Within DFT (r2SCAN), ZrSiO4 (space group P4/mmm) is found to have a unit cell volume of 56.97 Å³, a number of formula units Z of 1 and a volume per atom of 9.495 Å³.

Within HSE06+D3, NiPS (space group No. 60) is found to have a unit cell volume (24 atoms) of 357.8 Å³.

Within DFT (r2SCAN), Zn2SSe (space group P3m1) is found to have a unit cell volume of 84.56 Å³ and a number of formula units Z of 1.

Within DFT-PBEsol, RbKAu₂ (space group No. 38) is found to have a unit cell volume of 265.9 Å³ and a number of formula units Z of 2.